Calculated properties

[r2SCAN] Ag4 Au1 Ca1 (F-43m, #216), 197Au Mössbauer effect: quadrupole splitting (Au) = 0.00 mm/s